Computed values

rhombohedral BiAlO3 was studied in vdW-DF3-opt2, where its formation energy per atom equals -2.29 eV per atom.
Pb2HgO2Cl2 in C2/m was studied in HSE06+D3, where its formation energy per atom equals -1.05 eV per atom.
Within DFT (PBE), TlBiO2 in C2/c is found to have a formation energy per atom of -0.96 eV per atom.
Within r²SCAN+rVV10, ScMoCrGa in P4_2/mmc is found to have a formation energy per atom of -0.02 eV per atom.